DFT results

formula & symmetry & method & result \\
\hline
Hf2TiVSi4 & Pmm2 & r²SCAN & conventional cell volume 126.6 Å³; number of atoms in the cell 8 \\
InBePO$_4$ & Pna2$_1$ & r²SCAN & conventional cell volume 358.1 Å³; number of atoms in the cell 28 \\
Hg$_2$SrBa$_3$ & P4/mmm & r²SCAN & conventional cell volume 265.1 Å³; number of formula units Z 1; volume per atom 44.18 Å³ \\
PdTe (palladium monotelluride) & F-43m & GGA-PBEsol & conventional cell volume (8 atoms) 210.0 Å³ \\
Sn$_2$PtSr$_3$O$_9$ & P2$_1$/c & r²SCAN & conventional cell volume 778.2 Å³; number of atoms in the cell 60 \\
NbTa$_2$Ti$_3$Ge$_4$ & Amm2 & PET-OMat-S (machine-learned potential) & conventional cell volume (Z = 2) 328.5 Å³; volume per atom 16.42 Å³ \\
Zn$_2$In & R-3m & MACE-MPA-0 (machine-learned potential) & conventional cell volume (hexagonal axes, 9 atoms) 195.4 Å³ \\
CoRb$_4$O$_2$F$_3$ & P4/nmm & r²SCAN & conventional cell volume (20 atoms) 386.6 Å³ \\